Computed values

crystal; symmetry; case; method; result
film of Pt3Pb on InGaAs2(001); -; -; r2SCAN; interfacial energy γ -0.12 J/m²
Ba2TiTaO6; No. 71; -; r2SCAN+U; largest spin magnetic moment in an atom-centered sphere 0.67 μ_B
Na2S5(110) [Pnma]/MoSe2(0001) [P63/mmc]; -; -; r2SCAN+rVV10 with HSE06 band edges; "valence band offset of the film with respect to the substrate 0.00887 eV; conduction band offset of the film with respect to the substrate 1.39 eV"
CaV2O4; No. 14; -; r2SCAN+U; "volumetric mass density 4.61 g/cm3; decomposition energy (negative if stable) -72 meV per atom"
monoclinic SiP2O7; P21/c; -; r2SCAN; c_V(298 K) 0.705 J/g·K
CuTiO3; P21/c; -; r2SCAN, with faces that a learned potential relaxed and DFT didn't; formation energy of a 5 nm nanoparticle from MLIP-relaxed slabs (no DFT relaxation) -2.116 eV/atom
FeHfSbO6; No. 102; -; r2SCAN+U; "high-frequency edge of the phonon DOS 796 cm^-1; average phonon wavenumber 376 cm^-1; θ_D (from mean phonon frequency) 721 K; largest phonon band gap 0 cm^-1; phonon zero-point energy E_ZP 69.9 meV per atom; c_V(298 K) 0.371 J/g·K"
Ga5P3Se3; No. 25; -; r2SCAN; "wavenumber of the most intense Raman band 108 cm^-1; area percentage of the strongest Raman peak 26; Raman efficiency dS/dΩ of the most intense line 1500 ×10⁻⁹ per cm per sr; total Raman scattering efficiency 5800 ×10⁻⁹ per cm per sr; average electronic dielectric constant 8.18"
BiMnSnO6; P42nm; (100) surface, ending in O over 2 O, BiMnSn, 2 O, O, O and 2 O; r2SCAN; outward shift δz of outer O atoms with respect to mid-slab 0.08 Å
BaB6; No. 221; neutral vacant Ba site, Ba-rich; r2SCAN; formation enthalpy 6.13 eV
HgGa2Se2; No. 166; electron transport; r2SCAN + SOC; "Seebeck coefficient at 300 K and a carrier concentration of 1e+18 cm⁻³ -461 uV/K; Seebeck coefficient at 300 K and a carrier concentration of 1e+19 cm⁻³ -268 uV/K; Seebeck coefficient at 300 K and a carrier concentration of 1e+20 cm⁻³ -108 uV/K; Seebeck coefficient at 300 K and a carrier concentration of 1e+21 cm⁻³ -39 uV/K"
Hf2NbBi; No. 123; on the lattice of Hf2NbSb; r2SCAN; lowest zone-center optical phonon frequency (negative if imaginary) 101.9 cm^-1